crystal; symmetry; theory; ħω_p [eV]; r.m.s. Fermi speed [×10⁵ m/s]; interconnect figure of merit ρλ [×10⁻¹⁶ Ω m²]; ω_p,min [eV]; largest intraband plasma frequency [eV]; product of resistivity and electron mean free path along the most favourable axis [×10⁻¹⁶ Ω m²]
magnesium iridium silicide Mg2Ir2Si; #71; r2SCAN; 5.70; 7.52; 12.2; 4.73; 7.13; 8.49